Computed values

When ZnInSn (space group P4/nmm) is calculated with rev-vdW-DF2, the cell volume V (6 atoms) is 148.3 Å³ and the volume per atom is 24.71 Å³.
We ran EAM (force field) on rhombohedral Pt3Fe2 (space group R-3m) and found that its cell volume V (hexagonal axes) is 203.4 Å³ and its number of formula units Z is 3.
We ran SevenNet-0 (machine-learned potential) on monoclinic B6P3AsSb2 (space group Pm) and found that its unit cell volume is 171.2 Å³ and its number of atoms in the cell is 12.
We ran r2SCAN on hexagonal SnAuTi (space group P6_3mc) and found that its volume of the conventional unit cell is 118.0 Å³ and its number of formula units Z is 2.
We ran r2SCAN on trigonal Cu3CsOTe (space group P3m1) and found that its volume of the conventional unit cell (6 atoms) is 162.1 Å³.
When rhombohedral Sb2Ga3P5 (space group R3m) is calculated with PBEsol, the unit cell volume (hexagonal axes) is 692.4 Å³ and the number of atoms in the cell is 30.
When Sr2CuWO6 (space group I4/m) is calculated with r2SCAN, the conventional cell volume is 248.4 Å³ and the number of formula units Z is 2.
When hexagonal BeNaSb (space group P6_3/mmc) is calculated with r2SCAN+rVV10, the volume of the conventional unit cell is 136.4 Å³ and the number of atoms in the cell is 6.
We ran MACE-MPA-0 (machine-learned potential) on monoclinic SnNbTaO6 (space group C2) and found that its volume of the unit cell is 488.7 Å³ and its number of formula units Z is 4.
We ran PBEsol on tetragonal Co2RuScC (space group P4/mmm) and found that its cell volume (Z = 1) is 57.57 Å³ and its volume per atom is 11.51 Å³.
When orthorhombic SnIrCa (space group Pnma) is calculated with r2SCAN, the volume of the conventional unit cell is 263.0 Å³, the number of atoms in the cell is 12 and the volume per atom is 21.92 Å³.
When tetragonal Mg2SiSe4 (space group I-4) is calculated with r2SCAN+rVV10, the unit-cell volume (Z = 2) is 352.4 Å³.